First-principles data

ordered Hf0.5Ti0.5S3 [Pm, monoclinic], at 600 K / r²SCAN+rVV10 / κ_L along a 3.6 W/m·K / LTC along the b-axis 6.8 W/m·K / κ_L,c 0.82 W/m·K
Gd2SbO2 [I4/mmm, tetragonal], on the lattice of Sc2SbO2 / GGA-PBEsol / density of electronic states g(E) within roughly 0.2 eV on either side of the Fermi level 0.137 states/eV per atom / spin polarisation in the vicinity of the Fermi level -1.83 % / largest single-site spin moment (m_max) 6.748 μB
hcp ruthenium metal [P6_3/mmc, hexagonal] / r²SCAN / per cent change in a-axis length for a unit-cell volume change of 1 per cent 0.35 / linear strain along c (%) per 1% increase in volume 0.30
ZrSnF6 [P2/c, monoclinic] / r²SCAN+rVV10 / stiffness matrix element C11 95.9 GPa / stiffness matrix element C12 28.6 GPa / stiffness matrix element C13 58.9 GPa / stiffness matrix element C22 42.3 GPa / stiffness matrix element C23 30.2 GPa / stiffness matrix element C33 170 GPa
Rb4CdZnSn2 [C2/m, monoclinic] / SG4 / E_f -0.1 eV/atom
Rb3Tm2ScTe6 [C2/m, monoclinic] / r²SCAN+rVV10 / ΔE(VB1–VB2) 0.00 eV
Cs4GeSb2Cl12 [R-3m, rhombohedral] / r²SCAN+rVV10 / minimum Sb–Cl interatomic distance 2.50 Å / minimum Ge–Cl interatomic distance 2.60 Å / minimum Cs–Cl interatomic distance 3.69 Å
Ba3GeO [Imma, orthorhombic] / r²SCAN+rVV10 / rate of change of the band gap with pressure -26.1 meV/GPa / calculated bandgap volume deformation potential α_V 1.11 eV / calculated a_V (lowest direct gap) 1.11 eV / bulk modulus 42.6 GPa
K2MnU3O11 [R-3c, rhombohedral], at 600 K / r²SCAN+U / cubic force at classical thermal amplitudes (% of harmonic) 20 / percentage contribution of four-phonon processes to the scattering of heat-carrying phonons 16 / coherences' conductivity κ_C as a percentage of total lattice thermal conductivity 39
lithium orthoantimonate [P2/c, monoclinic] / r²SCAN / K_0 98 GPa
TiNb2O5 [P-1, triclinic] / r²SCAN+U / ρ_calc 5.47 g cm⁻³ / decomposition energy (negative if stable) 29 meV/atom
iron [R-3m, rhombohedral] / r²SCAN / imaginary part of the dielectric constant due to interband transitions at 0.5 eV 50 / imaginary part of the dielectric constant due to interband transitions at 0.75 eV 33 / imaginary part of the dielectric constant due to interband transitions at 1 eV 19 / imaginary part of the dielectric constant due to interband transitions at 1.25 eV 15 / imaginary part of the dielectric constant due to interband transitions at 1.5 eV 17 / imaginary part of the dielectric constant due to interband transitions at 2 eV 20